{"formula": "tetragonal MoRh4Zn3", "sg": "P4/mmm", "xc": "DFT (r2SCAN)", "Im ε_inter at ħω = 0.5 eV": 50, "Im ε_inter at ħω = 0.75 eV": 33, "Im ε_inter at ħω = 1 eV": 40, "Im ε_inter at ħω = 1.25 eV": 31, "Im ε_inter at ħω = 1.5 eV": 29, "Im ε_inter at ħω = 2 eV": 34}
{"formula": "tetragonal AgCuInGaTe4", "sg": "I-4", "case": "nitrogen-on-tellurium substitution, in the growth that favours it most", "xc": "r2SCAN+rVV10 with HSE06 band edges", "defect formation energy with E_F halfway between the VBM and CBM [eV]": 2.52}
{"formula": "TiMo2Ge6", "sg": "C222", "case": "Al substituting for Ge (next to 5 Ge, 2 Mo and 3 Ti), 1 in 24", "xc": "DFT-PBEsol", "energy of substitution [eV]": -0.31}
{"formula": "wurtzite CdSe", "sg": "P63mc", "case": "+1% biaxial strain in the (10-10) plane", "xc": "hybrid DFT (HSE06)", "minimum optical phonon frequency ω_min at the Γ point (imaginary modes negative) [cm^-1]": 37.56}
{"formula": "hexagonal Fe2Co", "sg": "P-6m2", "case": "(11-20) surface plane, 3.6 Å film", "xc": "EAM (force field)", "γ_surf [J/m^2]": 1.87}
{"formula": "KS8", "sg": "I-4m2", "xc": "DFT-PBEsol", "DOS near E_F (about ±0.4 eV) [states/eV per atom]": 0.388}
{"formula": "orthorhombic PbMnO(BO3)", "sg": "Pnma", "xc": "r2SCAN+U shifted to the HSE06 gap", "calculated absorption onset relative to the band gap [eV]": 0.49, "energy at which direct absorption first reaches 10 per micrometre [eV]": 3.48, "α at 589 nm (direct transitions only) [per μm]": 0.00, "ideal PCE at 0.5 μm absorber thickness (direct transitions only) [%]": 6.3}
{"formula": "Rb2NpSnSe4", "sg": "P2/m", "xc": "r2SCAN+rVV10", "zz component of the Sn electric-field-gradient tensor in its principal axis system [×10²¹ V/m²]": 1.98, "asymmetry parameter η of the Sn EFG tensor": 0.02}
{"formula": "cubic Ti7WN8", "sg": "Fm-3m", "xc": "DFT (r2SCAN)", "Im ε_inter at ħω = 3 eV": 2.2, "Im ε_inter at ħω = 5 eV": 5.3}
{"formula": "orthorhombic YAl", "sg": "Cmcm", "case": "(110) surface plane, top layer Y, then Al", "xc": "DFT (r2SCAN)", "isotropic surface stress f (tensile positive) [N/m]": -0.5}
{"formula": "rhombohedral SrAl2Sb2O7", "sg": "R32", "case": "lithium-on-strontium substitution, in the growth that favours it most", "xc": "r2SCAN with HSE06 band edges", "remark": "further charges may be stable", "defect formation energy with E_F halfway between the VBM and CBM [eV]": 2.54}
{"formula": "spinel zinc gallate", "xc": "DFT (r2SCAN)", "lattice vibrational free energy at 50 K [meV/atom]": 69, "lattice vibrational free energy at 100 K [meV/atom]": 68, "lattice vibrational free energy at 200 K [meV/atom]": 61, "lattice vibrational free energy at 298 K [meV/atom]": 46, "lattice vibrational free energy at 600 K [meV/atom]": -33, "lattice vibrational free energy at 1000 K [meV/atom]": -194}
{"formula": "hexagonal Mg2CoGe", "sg": "P63/mmc", "xc": "DFT (r2SCAN)", "Co 3d orbital occupancy per atom": 8.2, "band center ε_3d − E_F of occupied Co states [eV]": -1.28, "Ge 4s orbital occupancy per atom": 1.6, "band center ε_4s − E_F of occupied Ge states [eV]": -9.03, "Ge 4p orbital occupancy per atom": 3.7, "band center ε_4p − E_F of occupied Ge states [eV]": -3.32}
{"formula": "Sc6CoBi2", "sg": "P-62m", "xc": "DFT (r2SCAN)", "magnitude of e²qQ/h at the Bi site [MHz]": 17.6, "frequency of the uppermost Bi NQR line [MHz]": 2.94}
{"formula": "monoclinic BiAsSe3", "sg": "P21/m", "xc": "r2SCAN+rVV10", "remark": "has imaginary modes; without LO-TO splitting", "top zone-centre optical mode [cm^-1]": 246}
{"formula": "hexagonal CaGa2", "sg": "P6/mmm", "xc": "GW (G0W0@PBEsol)", "DOS near E_F (about ±0.2 eV) [states/eV per atom]": 0.382, "mean Fermi speed [10⁵ m/s]": 7.577}
{"formula": "BaAgSb", "sg": "P-6m2", "xc": "r2SCAN+rVV10", "∂E_g/∂p [meV/GPa]": -22.8, "calculated dE_g/d ln V [eV]": 1.00, "calculated a_V (lowest direct gap) [eV]": -0.72, "K [GPa]": 43.8}
{"formula": "tetragonal Cu2MgSnTe4", "sg": "I-4", "case": "tin-on-magnesium antisite defect, in the growth that favours it most", "xc": "r2SCAN+rVV10 with HSE06 band edges", "remark": "further charges may be stable", "formation energy (charge +2, Fermi level at VBM) [eV]": 0.07, "formation energy (charge +1, Fermi level at VBM) [eV]": 0.41, "formation energy (charge 0, Fermi level at VBM) [eV]": 1.08}
{"formula": "rhombohedral MgHg3STe3", "sg": "R3m", "xc": "TPSSh", "calculated E_g [eV]": 0.00}
{"formula": "orthorhombic YSi3N5", "sg": "P212121", "case": "at 600 K", "xc": "DFT (r2SCAN)", "percentage ratio of third-order to harmonic forces under classical thermal sampling": 16, "percent 4-phonon contribution to τ⁻¹ of heat-carrying phonons": 18, "tunnelling contribution as a percentage of thermal conductivity": 36}
{"formula": "Fe3Co", "sg": "I4/mmm", "xc": "DFT (r2SCAN)", "L* value": 79, "a*": 0.00, "CIELAB b*": 3, "C* value in CIELAB color space": 3}
{"formula": "Ba3YGa2O8", "sg": "C2/m", "xc": "DFT (r2SCAN)", "average Ba Bader charge [e]": 1.59, "average Y Bader charge [e]": 2.22, "average Ga Bader charge [e]": 1.86, "average O Bader charge [e]": -1.34}
{"formula": "rhombohedral PtCoO2 (0001) on orthorhombic Sc2S3 (001)", "xc": "r2SCAN+rVV10", "closest atomic contact across the interface [angstrom]": 2.24, "potential step due to the interface dipole [eV]": 0.77}
{"formula": "La3Ir4Si4", "sg": "Immm", "xc": "DFT (r2SCAN)", "average volume of lanthanum atoms by Bader partitioning [Å3]": 20.2, "average volume of iridium atoms by Bader partitioning [Å3]": 23.9, "average volume of silicon atoms by Bader partitioning [Å3]": 14.8}